Simulation summary

Task: estimate the PBEsol+D3(BJ) result for GeO8Si3 (Cc) (remark: doubtful: it includes the strain energy of another functional's geometry).
Answer: SiO2–GeO2 mixing energy (C2/c endmembers as reference) 11.02 meV per atom